Simulation summary

crystal  symmetry  method  formation energy [eV per atom]
Al2Si  Cmcm  r2SCAN  0.03
AgCuF4  P21/c  r2SCAN  -1.58
Ag2SrCaMg2Si2N6  C2  MACE-MPA-0+D3(BJ) (machine-learned potential)  -0.84
LiCaCoH6  F-43m  r2SCAN  -0.49
C17H12BrCl4NO2  P21  r2SCAN+rVV10  -0.12
Sn5Ge4Si3  P3m1  PET-OMat-S (machine-learned potential)  0.13
BeC2Sc2  I4/mmm  r2SCAN+rVV10  -0.51
Bi4Ca3Rh2  C2/m  r2SCAN+rVV10  -0.63
NaS2Sc  R-3m  r2SCAN  -2.02
Fe3MnNi6  P21/m  r2SCAN  -0.13
InNb2S8Sc  P2  optB88-vdW  -1.19
Ag5Li  Pmmm  PBEsol  -0.08